According to HSE06, Cu2Ni in P-3m1 has a computed E_gap of 0.00 eV.

According to r2SCAN, CaAg2O4 in I41/a has an electron effective mass in the ab plane of 1.4 m_0 and a me*[001] of 4.9 m_0.

At the r2SCAN with spin–orbit coupling level, Sr₃SnSe₄ in No. 25 (remark: The undoped crystal's own electrons and holes change the coefficient by 10 μV/K or more up to 10¹⁸ per cm³ at 900 K, and the second set's often at heavier doping and lower temperature too. Those values hang on the gap, and on giving electrons and holes the same relaxation time. r2SCAN usually makes a gap too narrow. HSE06 gives these bands a gap of 0.98 eV) shows a relaxation-time-normalized electrical conductivity of the undoped crystal at 600 K of 0.0018 ×10¹⁸ per Ω m s and a relaxation-time-normalized electrical conductivity of the undoped crystal at 900 K of 0.042 ×10¹⁸ per Ω m s.

At the HSE06 level, MgCd₂Te₃ in No. 9 shows a computed smallest valence-to-conduction band separation at the same k-point of 2.15 eV, a computed band gap with SOC of 1.86 eV and a computed minimum direct band gap with spin-orbit coupling of 1.86 eV.

According to LMBJ, Cd₃MgS₂Te₂ in No. 25 has an electron band mass of 0.22 m_0.

According to r2SCAN+rVV10, the (101̄0) surface of InAlO₃ in No. 194 has a surface energy of 1.39 J/m².

At the r2SCAN with HSE06 band edges level, an Y substitutional on Ba (YBa) in BaTaF₇ in No. 205 (Wyckoff site 4b, x = 0.5, y = 0.5, z = 0.5, growth conditions minimizing the defect formation energy) (remark: further charges may be stable) shows an E_form at the VBM (q = +1) of -5.32 eV.

At the HSE06 level, Na4WO2N2 in P-1 shows a computed E_gap of 3.26 eV.

According to r2SCAN+rVV10 with HSE06 band edges, the HgCdTe₂ (100) [zincblende (110)]/CdZnTe₂ (100) [zincblende (110)] heterojunction, lattice match 3 has a ΔEv (HgCdTe₂ relative to CdZnTe₂) of 0.160 eV and a ΔEc (HgCdTe₂ relative to CdZnTe₂) of -0.937 eV.

According to r2SCAN+rVV10, amorphous In62Al38 oxide (remark: a learned potential made the glass) has a mass density of 5.599 g cm⁻³, a Young modulus of 115.366 GPa, an average cation coordination number of 5.142, a bond length (mean) of 2.035 Å and a formation energy of -2.311 eV/atom.

According to HSE06, PbFeO(BO₃) in No. 62 has a computed E_gap of 3.52 eV.

According to r2SCAN+D3(BJ), InSbSSe₂ in No. 156 has a hole conductivity effective mass (directional harmonic mean) of 0.528 m_0.

At the r2SCAN level, ThCu₆Al₆ in No. 71 shows a modulus of elasticity in shear of 83 GPa and a Young modulus of 204 GPa.

According to MACE-MPA-0 (machine-learned potential), TaMnIrAl in F-43m (-0.75% uniaxial strain along [111]) has a lowest zone-center optical phonon frequency (negative if imaginary) of 153.0 cm⁻¹.

At the r2SCAN+rVV10 with HSE06 band edges level, the BeO (112̄0)/BaTiF₆ (112̄0) heterojunction shows a ΔEv (BeO relative to BaTiF₆) of 2.85 eV and a ΔEc (BeO relative to BaTiF₆) of 5.81 eV.

At the r2SCAN+U level, CuMnIrO₆ in No. 15 shows an electron mass 23° off the [101̄] direction of 1.0 m_0, an electron effective mass along b of 3.9 m_0 and an electron mass 8° off the [101] direction of 7.4 m_0.